First-principles data

## Ta$_2$W$_3$Si$_{10}$ in C2/m
DFT (r2SCAN) results
volume of the unit cell: 415.5 Å³
number of formula units Z: 2

## Na$_2$TiS$_3$ in Imm2
r2SCAN+rVV10 results
volume of the unit cell: 239.8 Å³
number of atoms in the cell: 12
volume per atom: 19.98 Å³

## Cs2KMnO4 in Cmc21
r2SCAN+U results
volume of the unit cell (32 atoms): 719.4 Å³
volume per atom: 22.48 Å³

## Ag2InScF6 in Fm-3m, no. 225
PET-MAD-S 1.6 (machine-learned potential) results
volume of the unit cell: 640.1 Å³
number of formula units Z: 4

## CdAlBiTe in R3m
hybrid DFT (HSE06) results
volume of the unit cell (hexagonal axes): 401.8 Å³
number of formula units Z: 3

## In$_3$GaP$_4$ in P$\bar{4}$3m
DFT-PBE results
volume of the unit cell: 199.6 Å³
number of formula units Z: 1

## In$_2$BNAs$_2$ in Cm
r2SCAN+SOC results
volume of the unit cell: 223.3 Å³
number of formula units Z: 2

## HfPdHg2 in P4/mmm
DFT (r2SCAN) results
volume of the unit cell: 77.77 Å³
number of atoms in the cell: 4
volume per atom: 19.44 Å³

## In$_2$BiSbSe$_4$Te$_2$ in Cm
HSE06+D3(BJ) results
volume of the unit cell (Z = 2): 538.9 Å³
volume per atom: 26.95 Å³

## Pb3MgSnS5 in I4mm
SevenNet-l3i5 (machine-learned potential) results
volume of the unit cell: 505.8 Å³
number of formula units Z: 2
volume per atom: 25.29 Å³

## Mg$_6$MnS$_8$ in Fm$\bar{3}$m
DFT (r2SCAN) results
volume of the unit cell (Z = 4): 1100 Å³

## Ti4V2NiPd in Pmmm
DFT (r2SCAN) results
volume of the unit cell (Z = 1): 117.6 Å³

## MgTaRuPt in F$\bar{4}$3m
MACE-MPA-0 (machine-learned potential) results
volume of the unit cell: 251.2 Å³
number of formula units Z: 4
volume per atom: 15.70 Å³

## CaYTi2O6 in P21
r2SCAN+U results
volume of the unit cell: 228.4 Å³
number of atoms in the cell: 20

## RbTlCuNbOTe3 in P21/c
DFT (r2SCAN) results
volume of the unit cell (32 atoms): 1053 Å³

## Ba$_2$ScGaO$_4$F$_2$ in I4/mmm
DFT (LDA) results
volume of the unit cell (Z = 2): 260.4 Å³
volume per atom: 13.02 Å³